Computed values

With PBEsol+DMFT, we obtain for BaFePtP2 (F222) (-3% uniaxial strain along [110]) a Sommerfeld constant of 12.180 mJ/(mol K²).